| formula | theory | hole mobility weighted by the density-of-states effective mass to the power 3/2 [cm²/Vs] | ab-plane hole mobility μ_h for tetragonal, trigonal or hexagonal symmetry [cm²/Vs] |
|---|---|---|---|
| wurtzite beryllium selenide | PBEsol, with HSE06's band energies | 130 | 390 |